Calculated properties

In1 Pd2 Se3 [#164] was studied in DFT (r2SCAN), where its Pd 4d projected DOS at the Fermi level (states/eV per Pd atom) equals 0.37, its In 5s projected DOS at the Fermi level (states/eV per In atom) equals 0.11, its In 5p projected DOS at the Fermi level (states/eV per In atom) equals 0.28 and its Se 4p projected DOS at the Fermi level (states/eV per Se atom) equals 0.34. N2 S1 Ti3 [#194] was studied in DFT (r2SCAN), where its Ti 3d projected DOS at the Fermi level (states/eV per Ti atom) equals 0.56, its N 2p projected DOS at the Fermi level (states/eV per N atom) equals 0.074 and its S 3p projected DOS at the Fermi level (states/eV per S atom) equals 0.070. Fe1 Ge1 Mn1 Ru1 [#216] was studied in DFT (r2SCAN), where its Mn 3d projected DOS at the Fermi level (states/eV per Mn atom) equals 0.39, its Fe 3d projected DOS at the Fermi level (states/eV per Fe atom) equals 0.95, its Ru 4d projected DOS at the Fermi level (states/eV per Ru atom) equals 0.66, its Ge 4s projected DOS at the Fermi level (states/eV per Ge atom) equals 0.021 and its Ge 4p projected DOS at the Fermi level (states/eV per Ge atom) equals 0.17. In1 Rh4 Ti3 [#166] was studied in DFT (r2SCAN), where its Ti 3d projected DOS at the Fermi level (states/eV per Ti atom) equals 0.76, its Rh 4d projected DOS at the Fermi level (states/eV per Rh atom) equals 0.48, its In 5s projected DOS at the Fermi level (states/eV per In atom) equals 0.015 and its In 5p projected DOS at the Fermi level (states/eV per In atom) equals 0.29. Pd7Au [Fm-3m] was studied in DFT (r2SCAN), where its Pd 4d projected DOS at the Fermi level (states/eV per Pd atom) equals 1.27 and its Au 5d projected DOS at the Fermi level (states/eV per Au atom) equals 0.30. Au1 Sb3 Zr2 [#115] was studied in DFT (r2SCAN), where its Zr 4d projected DOS at the Fermi level (states/eV per Zr atom) equals 0.87, its Au 5d projected DOS at the Fermi level (states/eV per Au atom) equals 0.12, its Sb 5s projected DOS at the Fermi level (states/eV per Sb atom) equals 0.007 and its Sb 5p projected DOS at the Fermi level (states/eV per Sb atom) equals 0.23. ScAgGa2 [P4/mmm] was studied in DFT (r2SCAN), where its Sc 3d projected DOS at the Fermi level (states/eV per Sc atom) equals 0.88, its Ag 4d projected DOS at the Fermi level (states/eV per Ag atom) equals 0.11, its Ga 4s projected DOS at the Fermi level (states/eV per Ga atom) equals 0.041 and its Ga 4p projected DOS at the Fermi level (states/eV per Ga atom) equals 0.32. B2 Mg2 Rh5 Ta1 [#127] was studied in DFT (r2SCAN), where its Ta 5d projected DOS at the Fermi level (states/eV per Ta atom) equals 0.23, its Rh 4d projected DOS at the Fermi level (states/eV per Rh atom) equals 0.29 and its B 2p projected DOS at the Fermi level (states/eV per B atom) equals 0.16. Within DFT (r2SCAN), Pd2 Rh1 S4 [#74] is found to have a Pd 4d projected DOS at the Fermi level (states/eV per Pd atom) of 0.55, a Rh 4d projected DOS at the Fermi level (states/eV per Rh atom) of 0.57 and a S 3p projected DOS at the Fermi level (states/eV per S atom) of 0.52. Ag4 Ge1 P10 [#160] was studied in DFT (r2SCAN), where its Ag 4d projected DOS at the Fermi level (states/eV per Ag atom) equals 0.031, its Ge 4s projected DOS at the Fermi level (states/eV per Ge atom) equals 0.038, its Ge 4p projected DOS at the Fermi level (states/eV per Ge atom) equals 0.053 and its P 3p projected DOS at the Fermi level (states/eV per P atom) equals 0.055. Within DFT (r2SCAN), Ag1 Al1 Mg1 Pd1 [#216] is found to have a Pd 4d projected DOS at the Fermi level (states/eV per Pd atom) of 0.18, an Ag 4d projected DOS at the Fermi level (states/eV per Ag atom) of 0.050 and an Al 3p projected DOS at the Fermi level (states/eV per Al atom) of 0.51. Within r2SCAN+rVV10, In2 Sc1 Te4 Y1 [#10] is found to have an Y 4d projected DOS at the Fermi level (states/eV per Y atom) of 0.13, a Sc 3d projected DOS at the Fermi level (states/eV per Sc atom) of 0.29, an In 5s projected DOS at the Fermi level (states/eV per In atom) of 0.010, an In 5p projected DOS at the Fermi level (states/eV per In atom) of 0.005, a Te 5s projected DOS at the Fermi level (states/eV per Te atom) of 0.001 and a Te 5p projected DOS at the Fermi level (states/eV per Te atom) of 0.015. Ca1 La4 S8 Y3 [#166] was studied in DFT (r2SCAN), where its Ca 3d projected DOS at the Fermi level (states/eV per Ca atom) equals 0.25, its La 5d projected DOS at the Fermi level (states/eV per La atom) equals 1.01, its La 4f projected DOS at the Fermi level (states/eV per La atom) equals 0.21, its Y 4d projected DOS at the Fermi level (states/eV per Y atom) equals 0.67 and its S 3p projected DOS at the Fermi level (states/eV per S atom) equals 0.071. Al1 Au1 Ca1 [#129] was studied in DFT (r2SCAN), where its Ca 3d projected DOS at the Fermi level (states/eV per Ca atom) equals 0.50, its Au 5d projected DOS at the Fermi level (states/eV per Au atom) equals 0.070 and its Al 3p projected DOS at the Fermi level (states/eV per Al atom) equals 0.51. C1 Ca3 Ir2 [#15] was studied in DFT (r2SCAN), where its Ca 3d projected DOS at the Fermi level (states/eV per Ca atom) equals 0.29, its Ir 5d projected DOS at the Fermi level (states/eV per Ir atom) equals 0.40 and its C 2p projected DOS at the Fermi level (states/eV per C atom) equals 0.56. NiCuIn4 [I4/mcm] was studied in DFT (r2SCAN), where its Ni 3d projected DOS at the Fermi level (states/eV per Ni atom) equals 0.42, its Cu 3d projected DOS at the Fermi level (states/eV per Cu atom) equals 0.085, its In 5s projected DOS at the Fermi level (states/eV per In atom) equals 0.091 and its In 5p projected DOS at the Fermi level (states/eV per In atom) equals 0.29. Within DFT (r2SCAN), VWCr [Cmcm] is found to have a V 3d projected DOS at the Fermi level (states/eV per V atom) of 0.46, a W 5d projected DOS at the Fermi level (states/eV per W atom) of 0.22 and a Cr 3d projected DOS at the Fermi level (states/eV per Cr atom) of 0.34. Within DFT (r2SCAN), Ca3 Sn2 Zn4 [#12] is found to have a Ca 3d projected DOS at the Fermi level (states/eV per Ca atom) of 0.38, a Zn 3d projected DOS at the Fermi level (states/eV per Zn atom) of 0.004, a Sn 5s projected DOS at the Fermi level (states/eV per Sn atom) of 0.009 and a Sn 5p projected DOS at the Fermi level (states/eV per Sn atom) of 0.18. Ni2RuIr [I-4m2] was studied in DFT (r2SCAN), where its Ni 3d projected DOS at the Fermi level (states/eV per Ni atom) equals 0.79, its Ru 4d projected DOS at the Fermi level (states/eV per Ru atom) equals 1.02 and its Ir 5d projected DOS at the Fermi level (states/eV per Ir atom) equals 0.71. Within DFT (r2SCAN), C2 Ge1 Sb1 Ta4 [#187] is found to have a Ta 5d projected DOS at the Fermi level (states/eV per Ta atom) of 0.59, a Ge 4s projected DOS at the Fermi level (states/eV per Ge atom) of 0.025, a Ge 4p projected DOS at the Fermi level (states/eV per Ge atom) of 0.33, a C 2p projected DOS at the Fermi level (states/eV per C atom) of 0.11, a Sb 5s projected DOS at the Fermi level (states/eV per Sb atom) of 0.023 and a Sb 5p projected DOS at the Fermi level (states/eV per Sb atom) of 0.28. Within DFT (r2SCAN), Ca3 In2 Pd6 [#229] is found to have a Ca 3d projected DOS at the Fermi level (states/eV per Ca atom) of 0.30, a Pd 4d projected DOS at the Fermi level (states/eV per Pd atom) of 0.15, an In 5s projected DOS at the Fermi level (states/eV per In atom) of 0.071 and an In 5p projected DOS at the Fermi level (states/eV per In atom) of 0.47. Within DFT (r2SCAN), Co3 Rh1 [#194] is found to have a Co 3d projected DOS at the Fermi level (states/eV per Co atom) of 0.68 and a Rh 4d projected DOS at the Fermi level (states/eV per Rh atom) of 0.42. Within DFT (r2SCAN), Cu4 Ga1 Pt1 [#164] is found to have a Pt 5d projected DOS at the Fermi level (states/eV per Pt atom) of 0.33, a Cu 3d projected DOS at the Fermi level (states/eV per Cu atom) of 0.12, a Ga 4s projected DOS at the Fermi level (states/eV per Ga atom) of 0.082 and a Ga 4p projected DOS at the Fermi level (states/eV per Ga atom) of 0.43. Within DFT (r2SCAN), Au3 Si1 Sn2 [#15] is found to have an Au 5d projected DOS at the Fermi level (states/eV per Au atom) of 0.090, a Sn 5s projected DOS at the Fermi level (states/eV per Sn atom) of 0.060, a Sn 5p projected DOS at the Fermi level (states/eV per Sn atom) of 0.48 and a Si 3p projected DOS at the Fermi level (states/eV per Si atom) of 0.43.